Computed values

According to HSE06, RbCuFe2Cl8 in C2/m has a calculated band gap of 1.80 eV.
According to HISS, In2SbSe in P4/mmm (using the In2SbTe cell parameters) has a calculated band gap of 0.00 eV.